Calculated properties

melt-quenched amorphous Si0.878N0.122:H (10 at.% H, ρ = 2.283 g/cm³); r2SCAN+rVV10 (remark: a learned potential made the glass); vibrational entropy at 300 K 2.10 k_B per atom; zero point energy E_ZP 81.9 meV/atom
ordered Sr0.2Ca0.8Se (C2/m, No. 12); r2SCAN+rVV10; C_V,m at 50 K 15.8 J/(mol K); C_V,m at 100 K 34.6 J/(mol K); C_V,m at 200 K 45.2 J/(mol K); C_V,m at 298 K 47.6 J/(mol K); C_V,m at 600 K 49.4 J/(mol K); C_V,m at 1000 K 49.6 J/(mol K)
calcium sulfate (CaSO4) (Pmn2_1, No. 31); a learned potential, harmonic, at constant volume, without any electrons' part, on a structure that the potential relaxed and DFT didn't; lattice specific heat C_v at 298 K (harmonic phonons, ML potential) 97.2 J/(mol K); vs expt.: CaSO4 (anhydrite (insoluble), Cmcm): heat capacity = 23.82 cal/(mol K) (298 K)
Ga7 La2 Mg1 (P-4m2, No. 115); DFT (r2SCAN); energy above hull (E_hull) 21 meV/atom; energy of cohesion 3.50 eV per atom; electronic density of states at the Fermi level N(E_F) 0.48 per eV per atom; band-structure Sommerfeld coefficient γ_band 11.4 mJ/(mol K²); density 6.31 g/cm3
NiBi; DFT (r2SCAN); relative volume of formation -18.82 %; formation enthalpy ΔH_f 4.54 kJ/mol; energy relative to competing phases 4.54 kJ/mol
C6 Ca1 (P6_3/mmc, No. 194); DFT (r2SCAN); energy above hull (E_hull) 36 meV/atom; energy of cohesion 6.89 eV per atom; electronic density of states at the Fermi level N(E_F) 0.21 per eV per atom; band-structure Sommerfeld coefficient γ_band 3.43 mJ/(mol K²); density 2.58 g/cm3
Ba4BiSe2 (I41/amd); r2SCAN+rVV10; energy above hull (E_hull) 104 meV/atom; energy of cohesion 4.11 eV per atom; electronic density of states at the Fermi level N(E_F) 0.42 per eV per atom; band-structure Sommerfeld coefficient γ_band 6.93 mJ/(mol K²); density 5.21 g/cm3; ΔH_f (incl. SOC) -1.698 eV per atom
ZrSi2O6 (P-31m); PET-OMAD-S (machine-learned potential); minimum optical phonon frequency ω_min at the Γ point (imaginary modes negative) 196.8 cm-1; directionally averaged linear coefficient of thermal expansion (CTE) at 300 K 4.189 ppm/K; basal-plane linear expansion coefficient α_⊥ at 300 K 4.321 ppm/K; linear expansion coefficient α_∥c at 300 K 3.926 ppm/K; Grüneisen γ(300 K) 1.086; heat capacity at 300 K under constant pressure 146.07 J/(mol K)